Calculated properties

* LiBaPu2N4 (Cmcm): DFT-r2SCAN distance to the convex hull 0.0 meV/atom, cohesion energy 4.86 eV atom⁻¹, D(E<sub>F</sub>) 0.18 per eV per atom, bare electronic specific heat coefficient γ 3.44 mJ/(mol K²), ρ 9.59 g/cm³, spin-orbit-corrected formation energy per atom -1.258 eV atom⁻¹
* Ag<sub>7</sub>RhF<sub>12</sub> (R-3): DFT-r2SCAN distance to the convex hull 70 meV/atom, cohesion energy 3.10 eV atom⁻¹, D(E<sub>F</sub>) 0.41 per eV per atom, bare electronic specific heat coefficient γ 19.2 mJ/(mol K²), ρ 6.06 g/cm³
* amorphous lanthanum zirconium oxide (La<sub>0.95</sub>Zr<sub>0.05</sub>O<sub>1.525</sub>): r²SCAN+rVV10 (remark: a learned potential made the glass) vibrational entropy (300 K) 3.25 k_B per atom, phonon zero-point energy 47.4 meV/atom
* Sc<sub>6</sub>C<sub>2</sub>O<sub>2</sub>N (C2/m): DFT-r2SCAN distance to the convex hull 1 meV/atom, cohesion energy 6.50 eV atom⁻¹, D(E<sub>F</sub>) 0.22 per eV per atom, bare electronic specific heat coefficient γ 5.7 mJ/(mol K²), ρ 3.95 g/cm³
* V<sub>3</sub>Cr<sub>2</sub>Pd (P4/mmm): DFT-r2SCAN distance to the convex hull 54 meV/atom, cohesion energy 4.24 eV atom⁻¹, D(E<sub>F</sub>) 0.84 per eV per atom, bare electronic specific heat coefficient γ 11.82 mJ/(mol K²), ρ 7.51 g/cm³
* HfNbN (P4/nmm): PBEsol+DMFT electronic heat capacity coefficient 3.915 mJ/(mol K²)
* MnP-type RuP: DFT-r2SCAN distance to the convex hull 0.0 meV/atom, cohesion energy 5.47 eV atom⁻¹, D(E<sub>F</sub>) 0.19 per eV per atom, bare electronic specific heat coefficient γ 0.90 mJ/(mol K²), ρ 8.13 g/cm³; vs measured: density 8.194 g/cm³ (x-ray)
* amorphous Co-Zr-Si (13 at.% Zr and 8 at.% Si, balance Co): DFT-r2SCAN (remark: a learned potential made the glass) vibrational entropy (300 K) 3.66 k_B per atom, phonon zero-point energy 35.9 meV/atom